Calculated properties

Crystal  Space group  Functional  Result
Y3Pt2Ga9  Immm  r2SCAN  imaginary part of the interband dielectric function at 0.5 eV 35; imaginary part of the interband dielectric function at 0.75 eV 30; imaginary part of the interband dielectric function at 1 eV 33; imaginary part of the interband dielectric function at 1.25 eV 32; imaginary part of the interband dielectric function at 1.5 eV 28; imaginary part of the interband dielectric function at 2 eV 24
LaRhGa  P4/nmm, No. 129  r2SCAN  imaginary part of the interband dielectric function at 0.5 eV 27; imaginary part of the interband dielectric function at 0.75 eV 32; imaginary part of the interband dielectric function at 1 eV 25; imaginary part of the interband dielectric function at 1.25 eV 21; imaginary part of the interband dielectric function at 1.5 eV 25; imaginary part of the interband dielectric function at 2 eV 20
Ba2Pt4In3  Cmce, No. 64  r2SCAN  imaginary part of the interband dielectric function at 3 eV 11; imaginary part of the interband dielectric function at 5 eV 6.5
Ca7In10  R-3m, No. 166  r2SCAN  imaginary part of the interband dielectric function at 3 eV 11; imaginary part of the interband dielectric function at 5 eV 4.4
Fe3Co  R-3m, No. 166  r2SCAN  imaginary part of the interband dielectric function at 3 eV 16; imaginary part of the interband dielectric function at 5 eV 5.5
Mg6Ni2Ga  Immm  r2SCAN  imaginary part of the interband dielectric function at 3 eV 11; imaginary part of the interband dielectric function at 5 eV 2.6
Sc3AgGa2  P-3m1, No. 164  r2SCAN  imaginary part of the interband dielectric function at 0.5 eV 38; imaginary part of the interband dielectric function at 0.75 eV 19; imaginary part of the interband dielectric function at 1 eV 22; imaginary part of the interband dielectric function at 1.25 eV 23; imaginary part of the interband dielectric function at 1.5 eV 23; imaginary part of the interband dielectric function at 2 eV 18
LaIrGa2  P2_1/m, No. 11  r2SCAN  imaginary part of the interband dielectric function at 0.5 eV 67; imaginary part of the interband dielectric function at 0.75 eV 48; imaginary part of the interband dielectric function at 1 eV 31; imaginary part of the interband dielectric function at 1.25 eV 25; imaginary part of the interband dielectric function at 1.5 eV 26; imaginary part of the interband dielectric function at 2 eV 21
Sc2HfRu3  P-3m1, No. 164  r2SCAN  imaginary part of the interband dielectric function at 0.5 eV 40; imaginary part of the interband dielectric function at 0.75 eV 15; imaginary part of the interband dielectric function at 1 eV 5.6; imaginary part of the interband dielectric function at 1.25 eV 3.9; imaginary part of the interband dielectric function at 1.5 eV 9.0; imaginary part of the interband dielectric function at 2 eV 14
Hf2ZrCo  Pnma, No. 62  r2SCAN  imaginary part of the interband dielectric function at 0.5 eV 81; imaginary part of the interband dielectric function at 0.75 eV 55; imaginary part of the interband dielectric function at 1 eV 44; imaginary part of the interband dielectric function at 1.25 eV 38; imaginary part of the interband dielectric function at 1.5 eV 32; imaginary part of the interband dielectric function at 2 eV 23
Er2Ni2Al  Immm, No. 71  r2SCAN  imaginary part of the interband dielectric function at 0.5 eV 69; imaginary part of the interband dielectric function at 0.75 eV 46; imaginary part of the interband dielectric function at 1 eV 35; imaginary part of the interband dielectric function at 1.25 eV 28; imaginary part of the interband dielectric function at 1.5 eV 21; imaginary part of the interband dielectric function at 2 eV 18
MgPd2In2  P-3m1, No. 164  r2SCAN  imaginary part of the interband dielectric function at 3 eV 13; imaginary part of the interband dielectric function at 5 eV 5.6
Sr2Pd15Bi2  R-3m, No. 166  r2SCAN  imaginary part of the interband dielectric function at 3 eV 12; imaginary part of the interband dielectric function at 5 eV 5.1
Sc2PtAl  Pmm2, No. 25  r2SCAN  imaginary part of the interband dielectric function at 3 eV 12; imaginary part of the interband dielectric function at 5 eV 10
Sr2Ir3CuGa4  P-4m2, No. 115  r2SCAN  imaginary part of the interband dielectric function at 3 eV 10; imaginary part of the interband dielectric function at 5 eV 4.8
LaHfN2  R-3m, No. 166  r2SCAN  imaginary part of the interband dielectric function at 3 eV 2.7; imaginary part of the interband dielectric function at 5 eV 6.1
BaPd2GaSn  P4/nmm, No. 129  r2SCAN  imaginary part of the interband dielectric function at 0.5 eV 68; imaginary part of the interband dielectric function at 0.75 eV 45; imaginary part of the interband dielectric function at 1 eV 40; imaginary part of the interband dielectric function at 1.25 eV 30; imaginary part of the interband dielectric function at 1.5 eV 24; imaginary part of the interband dielectric function at 2 eV 13
AuBi2  Fm-3m, No. 225  r2SCAN+rVV10  imaginary part of the interband dielectric function at 3 eV 9.0; imaginary part of the interband dielectric function at 5 eV 6.1
Sr2Ag4Zn3Sn  P-4m2, No. 115  r2SCAN  imaginary part of the interband dielectric function at 3 eV 3.4; imaginary part of the interband dielectric function at 5 eV 4.0
Ca2PtGa3  P6_3/mmc, No. 194  r2SCAN  imaginary part of the interband dielectric function at 0.5 eV 29; imaginary part of the interband dielectric function at 0.75 eV 24; imaginary part of the interband dielectric function at 1 eV 29; imaginary part of the interband dielectric function at 1.25 eV 29; imaginary part of the interband dielectric function at 1.5 eV 28; imaginary part of the interband dielectric function at 2 eV 22
ScPdPtAg  Pmmm  r2SCAN  imaginary part of the interband dielectric function at 3 eV 15; imaginary part of the interband dielectric function at 5 eV 7.9
WPt6In  P4/mmm, No. 123  r2SCAN  imaginary part of the interband dielectric function at 0.5 eV 39; imaginary part of the interband dielectric function at 0.75 eV 38; imaginary part of the interband dielectric function at 1 eV 36; imaginary part of the interband dielectric function at 1.25 eV 32; imaginary part of the interband dielectric function at 1.5 eV 36; imaginary part of the interband dielectric function at 2 eV 39
neptunium antimonide (NpSb)  P4/mmm, No. 123  r2SCAN+rVV10  imaginary part of the interband dielectric function at 0.5 eV 49; imaginary part of the interband dielectric function at 0.75 eV 31; imaginary part of the interband dielectric function at 1 eV 24; imaginary part of the interband dielectric function at 1.25 eV 19; imaginary part of the interband dielectric function at 1.5 eV 14; imaginary part of the interband dielectric function at 2 eV 14
Fe6IrGe  P4/mmm, No. 123  r2SCAN  imaginary part of the interband dielectric function at 0.5 eV 74; imaginary part of the interband dielectric function at 0.75 eV 59; imaginary part of the interband dielectric function at 1 eV 43; imaginary part of the interband dielectric function at 1.25 eV 38; imaginary part of the interband dielectric function at 1.5 eV 28; imaginary part of the interband dielectric function at 2 eV 21
Hf4MoC3N2  R-3m, No. 166  r2SCAN  imaginary part of the interband dielectric function at 3 eV 8.1; imaginary part of the interband dielectric function at 5 eV 11
Mn2CoAl3  P4/mmm, No. 123  r2SCAN  imaginary part of the interband dielectric function at 0.5 eV 97; imaginary part of the interband dielectric function at 0.75 eV 56; imaginary part of the interband dielectric function at 1 eV 30; imaginary part of the interband dielectric function at 1.25 eV 26; imaginary part of the interband dielectric function at 1.5 eV 22; imaginary part of the interband dielectric function at 2 eV 17
Mg14ZrGa  Amm2, No. 38  r2SCAN  imaginary part of the interband dielectric function at 3 eV 7.3; imaginary part of the interband dielectric function at 5 eV 1.4
Y2NiGa3  Cm, No. 8  r2SCAN  imaginary part of the interband dielectric function at 3 eV 15; imaginary part of the interband dielectric function at 5 eV 9.5
ordered Ti2In0.5Ga2.5  P4/m, No. 83  r2SCAN  imaginary part of the interband dielectric function at 0.5 eV 59; imaginary part of the interband dielectric function at 0.75 eV 35; imaginary part of the interband dielectric function at 1 eV 27; imaginary part of the interband dielectric function at 1.25 eV 28; imaginary part of the interband dielectric function at 1.5 eV 24; imaginary part of the interband dielectric function at 2 eV 19
NiRhSe4  P2/m, No. 10  r2SCAN+rVV10  imaginary part of the interband dielectric function at 0.5 eV 48; imaginary part of the interband dielectric function at 0.75 eV 42; imaginary part of the interband dielectric function at 1 eV 35; imaginary part of the interband dielectric function at 1.25 eV 29; imaginary part of the interband dielectric function at 1.5 eV 27; imaginary part of the interband dielectric function at 2 eV 21
ZrCuGa  P6_3/mmc, No. 194  r2SCAN  imaginary part of the interband dielectric function at 3 eV 18; imaginary part of the interband dielectric function at 5 eV 11
MgAu5  P-62m, No. 189  r2SCAN  imaginary part of the interband dielectric function at 0.5 eV 114; imaginary part of the interband dielectric function at 0.75 eV 37; imaginary part of the interband dielectric function at 1 eV 22; imaginary part of the interband dielectric function at 1.25 eV 19; imaginary part of the interband dielectric function at 1.5 eV 16; imaginary part of the interband dielectric function at 2 eV 5.9